Hf2SSe3 [P3m1], neutral vacancy on the Se sublattice (site 2 of 3), 24-atom cell by r2SCAN+D3(BJ) → mean radial displacement of the defect's first coordination shell (positive outward) 0.056 Å, maximum displacement of a host atom from its unrelaxed position 0.056 Å
titanium tantalum aluminum carbide (Ti3Ta2Al2C3) [R3m], neutral vacancy on the Ti sublattice (site 2 of 3), 40-atom cell by r²SCAN → mean radial displacement of the defect's first coordination shell (positive outward) 0.087 Å, maximum displacement of a host atom from its unrelaxed position 0.089 Å
H2CuFe2As2O10 [P-1], neutral vacancy on the O sublattice (next to 1 As and 1 Fe), 34-atom cell by r²SCAN (remark: not the ground state) → mean radial displacement of the defect's first coordination shell (positive outward) 0.002 Å, maximum displacement of a host atom from its unrelaxed position 0.216 Å
CdHg5STe5 [Cm], neutral Hg vacancy (site 4 of 5), 36-atom cell by r²SCAN → mean radial displacement of the defect's first coordination shell (positive outward) -0.283 Å, maximum displacement of a host atom from its unrelaxed position 0.337 Å
AuNaS2O8 [P21/c], neutral vacancy on the Na sublattice, 48-atom cell by r²SCAN → mean radial displacement of the defect's first coordination shell (positive outward) 0.043 Å, maximum displacement of a host atom from its unrelaxed position 0.169 Å
yttrium lutetium scandium oxide (YLuSc2O6) [R3], neutral Sc-on-Lu antisite defect, 40-atom cell by r²SCAN → mean radial displacement of the defect's first coordination shell (positive outward) -0.066 Å, maximum displacement of a host atom from its unrelaxed position 0.099 Å
Ga3In4PAs6 [P1], neutral vacancy on the Ga sublattice (site 3 of 3), 28-atom cell by r²SCAN → mean radial displacement of the defect's first coordination shell (positive outward) -0.180 Å, maximum displacement of a host atom from its unrelaxed position 0.249 Å
strontium magnesium iridium antimonide (Sr2MgIr4Sb3) [P-4m2], neutral vacancy on the Sr sublattice, 30-atom cell by r²SCAN → mean radial displacement of the defect's first coordination shell (positive outward) -0.019 Å, maximum displacement of a host atom from its unrelaxed position 0.118 Å
sodium rhodium sulfide (NaRhS2) [R-3m], neutral Rh-on-S antisite defect, 28-atom cell by r²SCAN → mean radial displacement of the defect's first coordination shell (positive outward) 0.036 Å, maximum displacement of a host atom from its unrelaxed position 0.107 Å
tantalum niobium vanadium nitride (Ta2NbV3N6) [P-6], neutral Nb-on-Ta antisite defect (site 1 of 2), 36-atom cell by r²SCAN → mean radial displacement of the defect's first coordination shell (positive outward) 0.011 Å, maximum displacement of a host atom from its unrelaxed position 0.012 Å
Ti5Ge3N [P63/mcm], neutral N vacancy, 36-atom cell by r²SCAN → mean radial displacement of the defect's first coordination shell (positive outward) 0.097 Å, maximum displacement of a host atom from its unrelaxed position 0.097 Å
Cd3BeS2Te2 [R3m], neutral Cd-on-S antisite defect (next to 1 Be), 32-atom cell by r²SCAN (remark: doubtful: the result may have an error that comes from the set-up or the analysis) → mean radial displacement of the defect's first coordination shell (positive outward) 0.518 Å